DFT results

compound	symmetry	method	electron effective mass mn* (density of states) [m_e]	NC (300 K) [per cm³]	energy separation to the next conduction band [eV]	valence-band hole effective mass [m_e]	density of states effective mass of holes [m_e]	NV (300 K) [per cm³]
Sr2AgO2F	R-3m	DFT-r2SCAN	0.82	1.9e+19	2.24	7.4	30	4.1e+21